DFT results

Ca2CoF6 [P2_1/c, No. 14] / r2SCAN+U / Ca-projected ⟨ω_ph⟩: 222 1/cm / Co-projected ⟨ω_ph⟩: 227 1/cm / F-projected ⟨ω_ph⟩: 272 1/cm
KVP2S7 [C2] / r2SCAN / K-projected ⟨ω_ph⟩: 62 1/cm / V-projected ⟨ω_ph⟩: 204 1/cm / P-projected ⟨ω_ph⟩: 399 1/cm / S-projected ⟨ω_ph⟩: 242 1/cm
alpha-CoSO4 / r2SCAN+U / Co-projected ⟨ω_ph⟩: 193 1/cm / S-projected ⟨ω_ph⟩: 688 1/cm / O-projected ⟨ω_ph⟩: 525 1/cm
LaIrP [I4_1md, No. 109] / r2SCAN / La-projected ⟨ω_ph⟩: 102 1/cm / Ir-projected ⟨ω_ph⟩: 91 1/cm / P-projected ⟨ω_ph⟩: 264 1/cm